First-principles data

When C12H4F4I2O2 in #2 is calculated with LDA (remark: doubtful: the cell isn't fully relaxed), the cell volume V (24 atoms) is 302.8 Å³ and the volume per atom is 12.62 Å³.
When Co3Ga2B2 in #65 is calculated with HSEsol, the cell volume V is 131.6 Å³ and the number of formula units Z is 2.
When Sr2Mn3As2O2 in #119 is calculated with HISS, the cell volume V (Z = 2) is 334.8 Å³.
We ran Stillinger-Weber (force field) on HgCd3S2Se2 in #156 and found that its cell volume V is 210.4 Å³ and its number of atoms in the cell is 8.